With DFT-r2SCAN, we obtain for intermetallic VW5Cr4 (P4/mmm) a compression modulus of 292 GPa.